r2SCAN+SOC predicts that Mo2FePt [Pmmm] has a m$_L$(Fe) with spins along the c direction of 0.077 μ_B.

r2SCAN+SOC gives CoPt$_2$Zn [Pmmm] an orbital moment μ$_L$ of Co for b-axis magnetisation of 0.082 μ_B.

r2SCAN+SOC predicts that Ta$_4$FeP [P4/mcc] has a m$_L$(Ta) with spins along the c direction of -0.004 μ_B, a m$_L$(Fe) with spins along the c direction of 0.104 μ_B and a Fe orbital magnetic moment (spin quantization axis along a) of 0.062 μ_B.

r2SCAN+SOC gives TiVMnCo [P4mm] a Co orbital magnetic moment (spin quantization axis along a) of 0.035 μ_B.

r2SCAN+SOC gives Cs2LiCrI6 [P-3m1] a Cr orbital magnetic moment (spin quantization axis along a) of 0.056 μ_B.

r2SCAN+SOC predicts that PdV$_4$Te$_8$ [R-3m] has a m$_L$(Pd) with spins along the c direction of 0.050 μ_B.

r2SCAN+SOC gives CuMnSe$_2$ [P-4m2] a m$_L$(Cu) with spins along the c direction of 0.015 μ_B and a Cu orbital magnetic moment (spin quantization axis along a) of 0.016 μ_B.

r2SCAN+SOC gives CrPdAl$_2$ [P4/mmm] a m$_L$(Pd) with spins along the c direction of 0.012 μ_B and a Pd orbital magnetic moment (spin quantization axis along a) of 0.010 μ_B.

r2SCAN+SOC predicts that Ti3Mn2Ir [P4/mmm] has an Ir orbital magnetic moment (spin quantization axis along a) of 0.014 μ_B.

r2SCAN+SOC predicts that Cu2FeCrO4 [P-3m1] has a m$_L$(Cu) with spins along the c direction of 0.003 μ_B, a m$_L$(Fe) with spins along the c direction of 0.019 μ_B, a m$_L$(Cr) with spins along the c direction of -0.024 μ_B, a Cu orbital magnetic moment (spin quantization axis along a) of 0.005 μ_B, a Fe orbital magnetic moment (spin quantization axis along a) of 0.014 μ_B and a Cr orbital magnetic moment (spin quantization axis along a) of -0.024 μ_B.

r2SCAN+SOC gives NbCo$_4$Ru [F-43m] a Nb orbital magnetic moment (spin quantization axis along a) of -0.010 μ_B, a Co orbital magnetic moment (spin quantization axis along a) of 0.065 μ_B and a Ru orbital magnetic moment (spin quantization axis along a) of 0.029 μ_B.

r2SCAN+SOC gives FeRu$_2$Ir$_9$ [P4/mmm] a Fe orbital magnetic moment (spin quantization axis along a) of 0.086 μ_B, a Ru orbital magnetic moment (spin quantization axis along a) of 0.018 μ_B and a m$_L$(Fe) with spins along the c direction of 0.085 μ_B.

r2SCAN+SOC predicts that LaMnCoGe$_2$ [I-4m2] has a m$_L$(Co) with spins along the c direction of 0.078 μ_B and a Co orbital magnetic moment (spin quantization axis along a) of 0.068 μ_B.

r2SCAN+SOC gives Ti$_5$VSb$_2$ [P-4m2] a m$_L$(V) with spins along the c direction of -0.016 μ_B and a V orbital magnetic moment (spin quantization axis along a) of -0.021 μ_B.

r2SCAN+SOC predicts that silver chromium diselenide (AgCrSe$_2$) [P-3m1] has a m$_L$(Ag) with spins along the c direction of 0.002 μ_B and an Ag orbital magnetic moment (spin quantization axis along a) of 0.001 μ_B.

r2SCAN+SOC predicts that VFe$_{14}$Ga [Cmmm] has a m$_L$(V) with spins along the c direction of -0.026 μ_B and a V orbital magnetic moment (spin quantization axis along a) of -0.026 μ_B.

r2SCAN+SOC predicts that Fe$_2$CoInN [P4/mmm] has a m$_L$(Co) with spins along the c direction of 0.068 μ_B, a m$_L$(In) with spins along the c direction of -0.002 μ_B and a m$_L$(N) with spins along the c direction of 0.003 μ_B.

r2SCAN+SOC gives NiPd$_5$ [Cmmm] a Ni orbital magnetic moment (spin quantization axis along a) of 0.093 μ_B and a m$_L$(Ni) with spins along the c direction of 0.093 μ_B.

r2SCAN+SOC predicts that ZrTiCo$_2$ [P4/mmm] has a m$_L$(Ti) with spins along the c direction of -0.009 μ_B, a m$_L$(Co) with spins along the c direction of 0.045 μ_B and a Co orbital magnetic moment (spin quantization axis along a) of 0.047 μ_B.

r2SCAN+SOC gives Ni5Pt2Sb [Fmmm] a Pt orbital magnetic moment (spin quantization axis along a) of 0.078 μ_B.

r2SCAN+SOC gives BaCuCrSe3 [Cmcm] an orbital moment μ$_L$ of Cu for b-axis magnetisation of 0.004 μ_B and a Cu orbital magnetic moment (spin quantization axis along a) of 0.002 μ_B.

r2SCAN+SOC gives MoMn3N [Pm-3m] a m$_L$(N) with spins along the c direction of -0.003 μ_B, a Mo orbital magnetic moment (spin quantization axis along a) of 0.005 μ_B and a N orbital magnetic moment (spin quantization axis along a) of -0.001 μ_B.

r2SCAN+SOC predicts that C$_{24}$H$_{32}$CuN$_4$O$_6$ [P-1] has a Cu orbital moment for magnetization along [0.17 1 −0.42] of 0.022 μ_B and a Cu orbital moment for magnetization along [1 −0.54 −0.80] of 0.022 μ_B.

r2SCAN+SOC predicts that TiVGeN [P-3m1] has a m$_L$(V) with spins along the c direction of -0.011 μ_B and a V orbital magnetic moment (spin quantization axis along a) of -0.010 μ_B.

r2SCAN+SOC predicts that Ti$_5$VZn$_2$ [I4/mmm] has a m$_L$(V) with spins along the c direction of -0.024 μ_B and a V orbital magnetic moment (spin quantization axis along a) of -0.021 μ_B.

r2SCAN+SOC predicts that LaFeCoSi$_2$ [I-4m2] has a m$_L$(Co) with spins along the c direction of 0.048 μ_B.

r2SCAN+SOC predicts that TiCrC [P-62m] has a m$_L$(Ti) with spins along the c direction of -0.003 μ_B, a m$_L$(Cr) with spins along the c direction of -0.005 μ_B and a Ti orbital magnetic moment (spin quantization axis along a) of -0.002 μ_B.

r2SCAN+SOC gives MnPdAs [P-62m] a m$_L$(Pd) with spins along the c direction of 0.010 μ_B.

r2SCAN+SOC predicts that HfTi2MnCo8 [R3m] has a m$_L$(Hf) with spins along the c direction of -0.020 μ_B.

r2SCAN+SOC gives Fe2PdAu [P4/mmm] a m$_L$(Au) with spins along the c direction of 0.045 μ_B and an Au orbital magnetic moment (spin quantization axis along a) of 0.058 μ_B.

r2SCAN+SOC gives PtCrSbO$_6$ [P4$_2$nm] a m$_L$(Cr) with spins along the c direction of -0.014 μ_B and a Cr orbital magnetic moment (spin quantization axis along a) of -0.025 μ_B.

r2SCAN+SOC gives vanadium diselenide (VSe$_2$) [R-3m] a m$_L$(V) with spins along the c direction of -0.029 μ_B and a V orbital magnetic moment (spin quantization axis along a) of -0.023 μ_B.